Computed values

## ordered In1.5Al0.5F3 (space group Fmmm)
HSE06 hybrid DFT results
calculated E_gap: 1.76 eV